Computed values

crystal  symmetry  method  result
NbRuPtCu  Pmmm  DFT-PBEsol  lowest optical-branch frequency at the BZ center (negative for an imaginary mode) 111.3 cm-1; coefficient of linear expansion at room temperature averaged over the three principal axes 8.212 ppm/°C; Grüneisen coefficient at a temperature of 300 K 2.249; constant-pressure heat capacity (Cp) at room temperature 96.84 J/(mol K); entropy at 298.15 K 132.44 J/(mol K)
InCrF₄  C2/m  r²SCAN+U+rVV10  vibrational entropy S_vib at T = 50 K 23.4 J/(mol K); vibrational entropy S_vib at T = 100 K 58.2 J/(mol K); vibrational entropy S_vib at T = 200 K 117.6 J/(mol K); vibrational entropy S_vib at T = 298 K 164.4 J/(mol K); vibrational entropy S_vib at T = 600 K 259.2 J/(mol K); vibrational entropy S_vib at T = 1000 K 333.0 J/(mol K)